DFT results

Within DFT-r2SCAN, TiMoB3 (No. 63) is found to have a quadrupole coupling size (Mo) of 1.81 MHz and a highest NQR line (Mo) of 0.537 MHz.
Hf2Ni3CuGa2 (P3m1) was studied in DFT-r2SCAN, where its energy of formation equals -0.55 eV per atom.
Within r²SCAN+rVV10, I2BrCl (No. 36) is found to have a mean Bader basin volume (I) of 39.4 Å³, a mean Bader basin volume (Br) of 36.1 Å³ and a mean Bader basin volume (Cl) of 33.0 Å³.
Within DFT-r2SCAN, La6Ru2RhAu (No. 146) is found to have a states at the Fermi level of 0.55 per eV per atom.
A film, in (11-20) orientation, of AgCu2 (thickness ≈ 8 Å, indexed as {211} in the underlying cubic cell, Al substituted for the outermost Ag) was studied in DFT-PBEsol, where its density of states within about 0.2 eV of the Fermi level equals 0.369 states/eV per atom.
Within r²SCANh, Ag2ScInTe4 (No. 82) is found to have a net moment of 0.00 μB per atom.
Within r²SCAN+rVV10 with HSE06 band edges, fluorite-type PtIn2(111) on orthorhombic antimony selenide (100) (remark: this method failed a lab check: a barrier's change between two metals on one substrate) is found to have an electron barrier of 0.30 eV and a hole barrier of 1.04 eV.
Within DFT-HSE06, Rb4HIBr2 (No. 10) (remark: doubtful) is found to have a hole mass (harmonic mean over directions) of 6.312 m_e.
Within r²SCAN with spin–orbit coupling, C14H8AgN5 (No. 15) is found to have a valence spin splitting of 0.00 meV, a valence spin splitting coefficient α of 0.00 eV Å, a conduction spin splitting of 0.00 meV and a conduction spin splitting coefficient α of 0.00 eV Å.
C13H12AlCl3N2 (No. 2) was studied in r²SCAN+rVV10, where its electron density of states mass equals 5.1 m_e, its effective density of conduction states at 300 K equals 2.9e+20 per cm³, its distance to the next conduction band equals 0.04 eV, its hole mass equals 21 m_e, its hole density of states mass equals 12 m_e and its effective density of valence states at 300 K equals 1e+21 per cm³.
Within r²SCAN+rVV10, Sr3AsP (P21/c) is found to have a rms displacement at 298 K (P, a) of 0.106 Å, a rms displacement at 298 K (P, b) of 0.100 Å and a rms displacement at 298 K (P, c) of 0.105 Å.
Within DFT-PBEsol, Ni2RhAl (No. 123) is found to have a net moment of 0.14 μB per atom.
Within r²SCAN+rVV10, cubic lead titanate (110) on top of orthorhombic phosphorus(010) is found to have a work of separation of 0.35 J/m², a shortest distance across of 1.67 Å and an interface dipole of -1.22 eV.
Within DFT-r2SCAN, beta-Ca2SiO4 (P21/c) is found to have a band edge's slope at 300 K (conduction edge at a fixed lattice) of -0.48 meV/K, a band edge's zero point shift (conduction edge at a fixed lattice) of -250 meV and a band edge's shift at 300 K (conduction edge at a fixed lattice) of -327 meV.
Within PET-OMAD-S (machine-learned potential), ZrPdPtSi2 (No. 119) is found to have an energy of formation of -0.91 eV per atom.
amorphous As41Te59 (at.%) was studied in r²SCAN+rVV10, where its density equals 5.383 g/cm³, its mean coordination equals 2.493, its mean bond length equals 2.659 Å and its formation energy equals 0.116 eV/atom.